Crystal  Symmetry  Method  Result
monoclinic Hf$_{2}$ZrSe$_{6}$  C2/m, No. 12  r2SCAN+rVV10  hole density of states mass 0.94 m_e; effective density of valence states at 300 K 2.3e+19 per cm³; distance to the next valence band 0.00 eV
monoclinic CoSeO3·H2O  No. 14  r2SCAN+U+rVV10  hole density of states mass 7.2 m_e; effective density of valence states at 300 K 4.8e+20 per cm³; distance to the next valence band of its spin 0.00 eV
monoclinic Mg$_{2}$SnI$_{6}$  C2/m, No. 12  r2SCAN+rVV10  hole density of states mass 1.3 m_e; effective density of valence states at 300 K 3.8e+19 per cm³; distance to the next valence band 0.98 eV
monoclinic MgSb$_{2}$F$_{12}$ (magnesium hexafluoroantimonate)  C2, No. 5  r2SCAN+rVV10  hole density of states mass 17 m_e; effective density of valence states at 300 K 1.8e+21 per cm³; distance to the next valence band 0.00 eV
triclinic C14H8AgN3O3  No. 2  r2SCAN+rVV10  hole density of states mass 11 m_e; effective density of valence states at 300 K 8.8e+20 per cm³; distance to the next valence band 0.02 eV
AcTeI  Pmmn  r2SCAN+rVV10  hole density of states mass 1.6 m_e; effective density of valence states at 300 K 5e+19 per cm³; distance to the next valence band 0.17 eV
monoclinic InSbSe  Cm, No. 8  r2SCAN+rVV10  hole density of states mass 1.4 m_e; effective density of valence states at 300 K 4.1e+19 per cm³; distance to the next valence band 0.48 eV
monoclinic Ag(C$_{8}$H$_{6}$ON$_{4}$S)(PF$_{6}$)  Cm, No. 8  r2SCAN+rVV10  hole density of states mass 2.3 m_e; effective density of valence states at 300 K 8.7e+19 per cm³; distance to the next valence band 1.02 eV
triclinic CrVI$_{4}$  P$\bar{1}$, No. 2  r2SCAN+U+rVV10  hole density of states mass 4.1 m_e; effective density of valence states at 300 K 2.1e+20 per cm³; distance to the next valence band of its spin 0.07 eV
monoclinic Rh$_{2}$Te$_{2}$BrCl  Cm, No. 8  r2SCAN+rVV10  hole density of states mass 2.0 m_e; effective density of valence states at 300 K 7.2e+19 per cm³; distance to the next valence band 0.46 eV
monoclinic YBiS$_{3}$  P2$_{1}$/m, No. 11  r2SCAN+rVV10  hole density of states mass 1.1 m_e; effective density of valence states at 300 K 3e+19 per cm³; distance to the next valence band 0.30 eV
monoclinic AsSeS  C2/m, No. 12  r2SCAN+rVV10  hole density of states mass 2.1 m_e; effective density of valence states at 300 K 7.6e+19 per cm³; distance to the next valence band 0.50 eV
monoclinic C$_{2}$H$_{5}$ClN$_{6}$PbS  P2$_{1}$/c, No. 14  r2SCAN+rVV10  hole density of states mass 4.5 m_e; effective density of valence states at 300 K 2.4e+20 per cm³; distance to the next valence band 0.00 eV
monoclinic SnI$_{2}$O$_{6}$F$_{2}$  P2$_{1}$, No. 4  r2SCAN+rVV10  hole density of states mass 12 m_e; effective density of valence states at 300 K 1e+21 per cm³; distance to the next valence band 0.00 eV